[DFT-PBE] trigonal CaHfMoO6 (P312, #149): unit cell volume (Z = 1) = 122.8 Å³